| Formula | Symmetry | Functional | Volume of the conventional unit cell [Å³] | Number of formula units Z |
|---|---|---|---|---|
| Zr4Ta9C11 | P-1 | r²SCAN | 300.7 | 1 |